* triclinic Pd4Cu2Zn (P1, No. 1): r²SCAN unit cell volume 194.3 Å³, number of atoms in the cell 14
* monoclinic Cu2InAlO4 (C2/m, No. 12): LDA unit cell volume 181.9 Å³, number of atoms in the cell 16
* monoclinic Cu2B2S3 (C2/m, No. 12): r²SCAN unit cell volume 425.0 Å³, number of formula units Z 4
* half-Heusler TiRhSb (F-43m): r²SCAN unit cell volume 227.5 Å³, number of atoms in the cell 12
* cubic Ba2GdPuO6 (Fm-3m, No. 225): r2SCAN+U unit cell volume (40 atoms) 672.8 Å³
* monoclinic Mn2SnS6 (C2/m, No. 12): rVV10 unit cell volume (Z = 2) 360.7 Å³
* cubic VTc2Ga (Fm-3m, No. 225): r2SCAN+rVV10 unit cell volume (16 atoms) 218.9 Å³
* CuSn4 (Ccce): PBEsol unit cell volume 464.8 Å³, number of atoms in the cell 20
* tetragonal Ba2SrInO (P4/mmm, No. 123): HSEsol unit cell volume 153.0 Å³, number of atoms in the cell 5, volume per atom 30.59 Å³
* orthorhombic AlCr4SiS8 (Pmc21, No. 26): r2SCAN+U unit cell volume 536.8 Å³, number of formula units Z 2, volume per atom 19.17 Å³
* V2MoCr (P4/mmm): r²SCAN unit cell volume (Z = 1) 52.95 Å³
* orthorhombic Ti2Ta2Pt4Al5Cu3 (Fmm2, No. 42): PET-OMat-S (machine-learned potential) unit cell volume (64 atoms) 964.1 Å³, volume per atom 15.06 Å³
* rhombohedral NaLiNb2O6 (R3, No. 146): PET-OMAD-S+D3(BJ) (machine-learned potential) unit cell volume (hexagonal axes, 30 atoms) 332.5 Å³, volume per atom 11.08 Å³
* orthorhombic K2NaAlSb2 (Ibam, No. 72): PBE unit cell volume 799.4 Å³, number of atoms in the cell 24
* monoclinic In2TaNbO8 (P2, No. 3): r²SCAN unit cell volume 145.7 Å³, number of formula units Z 1
* CsAsH (C2/m): r²SCAN unit cell volume 355.4 Å³, number of formula units Z 4